| Compound | Space group | Functional | Remark | Result |
|---|---|---|---|---|
| sodium cobalt oxide (Na$_2$CoO$_3$) | Cm | r²SCAN | - | unit cell volume 240.5 Å³; number of atoms in the cell 24; volume per atom 10.02 Å³ |
| HfMoO4 | P21 | PET-OMat-S (machine-learned potential) | - | unit cell volume (12 atoms) 138.0 Å³ |
| HfPt$_4$Se$_9$Te | P3m1 | LDA | doubtful: it relaxed to a cell whose proportions differ from the given one's by over 8% | cell volume V (15 atoms) 309.3 Å³ |
| barium hafnium lead oxide (Ba$_3$HfPb$_2$O$_9$) | Amm2 | GGA-PBEsol | - | unit cell volume (Z = 2) 457.2 Å³; volume per atom 15.24 Å³ |
| lead cadmium telluride (Pb$_3$CdTe$_4$) | R$\bar{3}$m | GGA-PBEsol | - | volume of the conventional unit cell (hexagonal axes) 760.8 Å³; number of atoms in the cell 24 |
| La2CeThN4 | P2/m | r²SCAN | - | cell volume V (Z = 1) 141.8 Å³ |
| neodymium cobalt carbide (NdCoC$_2$) | Cc | r²SCAN | - | volume of the conventional unit cell (16 atoms) 206.6 Å³ |
| ruthenium germanide (RuGe$_2$) | C2/m | r²SCAN | - | unit cell volume (12 atoms) 186.8 Å³ |
| zinc tin oxide (ZnSnO$_3$) | C2/m | GGA-PBE | - | volume of the unit cell (Z = 4) 255.8 Å³ |
| Ta$_4$Cr intermetallic | R$\bar{3}$m | HSE06 | - | unit cell volume (hexagonal axes) 251.4 Å³; number of atoms in the cell 15 |
| cubic CsSnCl$_3$ | Pm$\bar{3}$m | PET-OMat-S (machine-learned potential) | - | cell volume 179.0 Å³; number of formula units Z 1; volume per atom 35.79 Å³ |
| BeZnSi$_2$P$_4$ | I$\bar{4}$ | r²SCAN | - | conventional cell volume (Z = 2) 284.5 Å³; volume per atom 17.78 Å³ |
| NiAs-type AlP | - | WC | - | conventional cell volume (4 atoms) 63.91 Å³ |
| zinc-blende MnN | F$\bar{4}$3m | r²SCAN | - | cell volume V (Z = 4) 75.75 Å³ |
| RhCoZnAl | F-43m | vdW-DF3-opt1 | - | cell volume V (Z = 4) 196.9 Å³ |
| In$_2$PAs | I$\bar{4}$2d | MACE-MPA-0 (machine-learned potential) | - | volume of the unit cell 448.3 Å³; number of formula units Z 4 |
| titanium molybdenum nickel silicide (TiMoNi$_2$Si$_2$) | Pmc2$_1$ | GGA-PBEsol | - | unit-cell volume (Z = 2) 150.8 Å³ |
| 4H-GeC | P63mc | PET-MAD-S 1.6+D3(BJ) (machine-learned potential) | - | unit cell volume (Z = 4) 94.44 Å³; volume per atom 11.80 Å³ |
| AlIn2GaN4 | Cm | GGA-PBE | - | cell volume V 215.6 Å³; number of atoms in the cell 16; volume per atom 13.48 Å³ |
| lithium scandium tantalum nitride (Li$_4$ScTaN$_4$) | P2/m | r²SCAN | - | cell volume (10 atoms) 94.50 Å³ |
| yttrium iridium carbide (YIrC) | P4$_2$/mmc | LDA | - | conventional cell volume 94.02 Å³; number of formula units Z 2 |
| lead sulfide (PbS$_2$) | I4/mcm | LDA | - | volume of the conventional unit cell 267.5 Å³; number of atoms in the cell 12 |
| strontium cobalt iron oxide (Sr$_3$CoFe$_2$O$_9$) | C2/m | r²SCAN+U | - | cell volume (30 atoms) 342.6 Å³; volume per atom 11.42 Å³ |
| cubic perovskite CaNbO3 | Pm-3m | GGA-PBEsol | - | unit cell volume 63.13 Å³; number of formula units Z 1 |